Simulation summary

Compound & Space group & Method & me* [m0] \\
\hline
LiPO2F2 & C2/c, monoclinic & r²SCAN & 0.67 \\